DFT results

At the r2SCAN meta-GGA level, Ni3Zn2Ga in P4/mmm shows an absorption cross section per particle volume (C$_{abs}$/V) for a small sphere immersed in water, 400 to 700 nm of 25 μm²/μm³ and an absorption cross section per particle volume (C$_{abs}$/V) for a small sphere immersed in water, 700 to 1350 nm of 6.0 μm²/μm³.